With DFT (r2SCAN), we obtain for Zr2Pt2InSb (space group P-4m2) a cell volume V of 130.0 Å³, a number of formula units Z of 1 and a volume per atom of 21.66 Å³. Calculations on Ba2LaTaO6 (space group R-3) with r2SCAN+D3(BJ)-ATM yield a cell volume V (hexagonal axes, Z = 3) of 482.7 Å³ and a volume per atom of 16.09 Å³. With DFT-PBEsol, we obtain for Zr7Mo (space group I4/mmm) a conventional cell volume (16 atoms) of 333.7 Å³. With DFT (r2SCAN), we obtain for In2Ga3Sb5 (space group Imm2) a volume of the conventional unit cell (20 atoms) of 625.8 Å³. Calculations on TiCoNi2 (space group P4/mmm) with DFT-PBEsol yield a unit-cell volume (Z = 1) of 44.60 Å³. With DFT (r2SCAN), we obtain for K2NbI4F2 (space group I4/mmm) a cell volume of 625.7 Å³ and a number of formula units Z of 2. With DFT (r2SCAN), we obtain for BeGa2N2 (space group P3m1) a unit cell volume of 54.70 Å³ and a number of atoms in the cell of 5. Calculations on W2Al5 (space group P4/mbm) with PET-OMat-S (machine-learned potential) yield a cell volume of 229.5 Å³ and a number of atoms in the cell of 14. With r2SCAN+rVV10, we obtain for LaBN2 (space group I4/mcm) a unit-cell volume (Z = 4) of 213.4 Å³. Calculations on KTaO3 (potassium tantalum oxide) (space group Pm-3m) with vdW-DF2 yield a volume of the conventional unit cell of 67.83 Å³ and a number of atoms in the cell of 5. Calculations on Sr15Ni16VO48 (space group P1) with r2SCAN+U yield a cell volume V of 971.2 Å³, a number of atoms in the cell of 80 and a volume per atom of 12.14 Å³. With GAM, we obtain for Ag12Al5Ga (space group P-62m) a unit cell volume (18 atoms) of 311.8 Å³. Calculations on Ti3Pb (space group Pm-3n) with r2SCAN+rVV10 (remark: doubtful: the cells may be in different spin or electronic states, so their differences needn't come from the stated change) yield a conventional cell volume of 149.1 Å³, a number of formula units Z of 2 and a volume per atom of 18.63 Å³. Calculations on Li5Ir6Al (space group Immm) with r2SCAN+SOC yield a unit cell volume of 291.2 Å³, a number of formula units Z of 2 and a volume per atom of 12.13 Å³. Calculations on Tl6SeI4 (thallium selenide iodide) (space group P4/mnc) with vdW-DF-cx yield a unit cell volume (Z = 2) of 790.5 Å³. With PET-OMat-S (machine-learned potential), we obtain for YScIr6B (space group F-43m) a volume of the conventional unit cell of 543.0 Å³, a number of atoms in the cell of 36 and a volume per atom of 15.08 Å³.